{"formula": "B₂F₂O₃Sn", "sg": "P31m", "xc": "r²SCAN", "maximum longitudinal piezoelectric stress coefficient [C/m2]": 1.33, "longitudinal d_max [pC/N]": 23.0, "maximum piezoelectric strain constant in shear [pC/N]": 22.4, "hydrostatic d coefficient magnitude [pC/N]": 25.9, "maximum g33 over all directions [mV m/N]": 220, "max. thickness-mode k² [%]": 29.9}
{"formula": "GaMg₂NaO₄", "sg": "I4̄2m", "xc": "optPBE-vdW", "atomic volume [A^3/atom]": 12.8}
{"formula": "H₆MnSc₂", "sg": "Fm3̄m", "case": "(111) surface plane", "xc": "r²SCAN", "vacuum work function [eV]": 2.51}
{"formula": "PtAu", "sg": "P63/mmc", "case": "neutral Au-on-Pt antisite, 48-atom cell", "xc": "LDA", "density of electronic states g(E) within roughly 0.4 eV on either side of the Fermi level [states/eV per atom]": 0.686}